DFT results

Within r2SCAN meta-GGA, CuCoSnSe4 (Imma) is found to have a lattice constant a of 7.393 Å, a cell length b of 7.507 Å, a unit-cell parameter c of 10.53 Å, a mass density of 6.328 g/cc, a mean nearest-neighbor separation of 2.459 Å and an average bond length from Sn to its 6 closest atoms of 2.671 Å.